Calculated properties

Sr2Mg3GaSn4 in P-4m2 | r2SCAN meta-GGA | interband part of Im ε(ω) at a photon energy of 3 eV 19 | interband part of Im ε(ω) at a photon energy of 5 eV 4.5
stannite copper cadmium tin sulfide in I-42m | PET-OMat-S (machine-learned potential) | highest zone-center phonon frequency of the computed cell 323.6 cm⁻¹
Cs2Al2O(OH)6 in Aea2 | r2SCAN shifted to the HSE06 gap | n_∞ 1.56 | ion-clamped dielectric constant 2.42 | n at 589 nm 1.57 | Δn (long-wavelength limit) 0.007 | 589 nm birefringence 0.007 | Abbe value 67
B2 SmRh | r2SCAN meta-GGA | Sm 5d electron count per atom (filled states) 2.1 | mean energy of the filled samarium 5d states measured from the Fermi level -2.47 eV | Rh 4d electron count per atom (filled states) 8.4 | mean energy of the filled rhodium 4d states measured from the Fermi level -2.27 eV